Calculated properties

r²SCAN run on BaCuFS [P4/nmm] finished: unit cell volume (Z = 2) = 151.8 Å³